Calculated properties

We ran r²SCAN on Pd₂ScSi₂ in I4/mmm and found that its total magnetic moment per atom is 0.00 μB per atom.
We ran DFT-LDA on manganese monoselenide (MnSe) in P6₃/mmc (remark: not the ground state) and found that its total magnetic moment per atom is 1.49 μB per atom.
We ran r²SCAN on HfZr2O3 in P-62m and found that its total magnetic moment per atom is 0.00 μB per atom.
We ran r²SCAN on hexagonal zirconium(II) oxide and found that its total magnetic moment per atom is 0.00 μB per atom.
When Tl3U2PuSe6 in C2/m is calculated with r2SCAN+rVV10, the total magnetic moment per atom is 0.92 μB per atom.
When CoGa₂O₆ in Pnnm (on the lattice of IrGa2O6) is calculated with r²SCAN, the total magnetic moment per atom is 0.33 μB per atom.
We ran PBEsol+SOC on Co₄Cu₃Ge₂ in P3̄m1 and found that its total magnetic moment per atom is 0.20 μB per atom.
When CsF₆Fe in R3̄ is calculated with r2SCAN+U (remark: the magnetic order is undecided), the total magnetic moment per atom is 0.00 μB per atom.
We ran r²SCAN on Mg₂Nb₂NiO₈ in C2/c (remark: the magnetic order is undecided) and found that its total magnetic moment per atom is 0.15 μB per atom.
We ran r2SCAN+U+rVV10 on I₆UV in C2/m and found that its total magnetic moment per atom is 0.00 μB per atom.
When Ba₂MoO₆Ti in Fm3̄m is calculated with r²SCAN, the total magnetic moment per atom is 0.00 μB per atom.
When pyrochlore cadmium pyroantimonate is calculated with r²SCAN, the total magnetic moment per atom is 0.00 μB per atom.
We ran r²SCAN on Ag₂Co₂Ir₃ in Cm (+1.6% biaxial strain in the (001) plane) and found that its total magnetic moment per atom is 0.83 μB per atom.
When BiP₉ in P2₁/c is calculated with HSE, the total magnetic moment per atom is 0.00 μB per atom.
When CoMg₃Y₄ in P4/mmm is calculated with r²SCAN, the total magnetic moment per atom is 0.02 μB per atom.
We ran AM05 on Co₂NiTi in P4/mmm and found that its total magnetic moment per atom is 0.40 μB per atom.
We ran MVS on PuRu₂Si₂ in Fmmm (remark: not the ground state) and found that its total magnetic moment per atom is 0.00 μB per atom.
When BiGd₄O₄Sb in P4/mmm (1 + 1 superlattice) is calculated with GGA-PBEsol, the total magnetic moment per atom is 2.79 μB per atom.
When CsCl-type CoSi in Pm-3m is calculated with HSE12s, the total magnetic moment per atom is 0.47 μB per atom.
We ran r2SCAN+rVV10 on cubic disilver oxide in Pn3̄m and found that its total magnetic moment per atom is 0.00 μB per atom.
We ran r2SCAN+rVV10 on Cl₅LiPu in C2/c and found that its total magnetic moment per atom is 0.57 μB per atom.
We ran r²SCAN on CuF₄Pd in P2₁/c (remark: the magnetic order is undecided) and found that its total magnetic moment per atom is 0.17 μB per atom.
We ran r2SCAN+U on BMnO₃ in P1̄ and found that its total magnetic moment per atom is 0.80 μB per atom.
We ran r²SCAN on HfO₄W in C2/m and found that its total magnetic moment per atom is 0.00 μB per atom.
We ran r2SCAN+U on Li4ZnFeO6 in C2 and found that its total magnetic moment per atom is 0.00 μB per atom.
We ran r2SCAN+U on O₃₂V₂₅ in P1 and found that its total magnetic moment per atom is 0.00 μB per atom.
We ran r²SCAN on AlGaS₄Sr in P4/nbm and found that its total magnetic moment per atom is 0.00 μB per atom.
When AgCo₂Cu₄Ru in R3̄m is calculated with r²SCAN, the total magnetic moment per atom is 0.62 μB per atom.
We ran r2SCAN+rVV10 on Ga₁₀La₃Li in Pmmm and found that its total magnetic moment per atom is 0.00 μB per atom.
We ran r2SCAN+U on Mo₂O₁₁V₂ in Pmn2₁ and found that its total magnetic moment per atom is 0.00 μB per atom.
We ran r2SCAN+U on K3Na3PuI8 in R-3m and found that its total magnetic moment per atom is 0.40 μB per atom.
We ran r²SCAN on In₄Si in R3̄m and found that its total magnetic moment per atom is 0.00 μB per atom.